- Sc4H7 (space group P-43m): r²SCAN density ρ 2.87 g/cm^3, decomposition energy ΔE_d (compound minus competing phases) 11 meV per atom, cohesive energy E_c 3.65 eV per atom, D(E_F) 0.19 per eV per atom
- amorphous Ti38Zr33Nb29 oxide: r2SCAN+rVV10 (remark: a learned potential made the glass) density ρ 4.69 g/cm^3
- TaCo2B4 (space group Immm): r²SCAN density ρ 9.72 g/cm^3, decomposition energy ΔE_d (compound minus competing phases) 13 meV per atom, cohesive energy E_c 6.47 eV per atom, D(E_F) 0.24 per eV per atom
- Cu2ScAlO4 (space group P2_1/m): r²SCAN density ρ 4.84 g/cm^3, decomposition energy ΔE_d (compound minus competing phases) 42 meV per atom, cohesive energy E_c 5.75 eV per atom
- Cu2ZrGeO6 (space group P2/c): r²SCAN density ρ 5.90 g/cm^3, decomposition energy ΔE_d (compound minus competing phases) 48 meV per atom, cohesive energy E_c 5.38 eV per atom
- Zn2FeScO5 (space group Pnnm): r2SCAN+U density ρ 4.95 g/cm^3, decomposition energy ΔE_d (compound minus competing phases) 30 meV per atom
- amorphous Ge49Se33Sb18: r2SCAN+rVV10 (remark: a learned potential made the glass) density ρ 5.142 g/cm^3, elastic modulus 38.602 GPa, mean coordination number (MCN) 3.240, bond length (mean) 2.557 Å, E_form -0.010 eV per atom
- ScWGe2 (space group Immm): r²SCAN density ρ 8.98 g/cm^3, decomposition energy ΔE_d (compound minus competing phases) 54 meV per atom, cohesive energy E_c 5.33 eV per atom, D(E_F) 0.40 per eV per atom
- ScNbOSe2 (space group R-3m): r2SCAN+rVV10 density ρ 5.95 g/cm^3, cohesive energy E_c 5.94 eV per atom, D(E_F) 0.109 per eV per atom
- Tb2Pt3Ge5 (space group Cmc2_1): r2SCAN+rVV10 density ρ 11.63 g/cm^3, decomposition energy ΔE_d (compound minus competing phases) 36 meV per atom, D(E_F) 0.25 per eV per atom
- Cu3GaO6 (space group C2/m): r²SCAN density ρ 5.35 g/cm^3, cohesive energy E_c 3.97 eV per atom
- amorphous Te66Ge25Sb9: a learned potential density ρ 5.523 g/cm^3, atomic number density ρ_0 29.345 atoms/nm³, average CN 2.839